Computed values

Crystal, Symmetry, Theory, Result
tetragonal Sc2MgSi2, "P4/mbm, No. 127", DFT (LDA), unit cell volume (10 atoms) 176.3 Å³
triclinic C12H13N5O2S, "P-1, No. 2", r2SCAN+rVV10, cell volume V 644.8 Å³; number of atoms in the cell 66
K2TiTeO6, Fm-3m, DFT-r2SCAN, unit-cell volume 476.8 Å³; number of formula units Z 4
tetragonal Y2Ir4GaSi3, "P-4m2, No. 115", DFT-r2SCAN, cell volume V (10 atoms) 168.3 Å³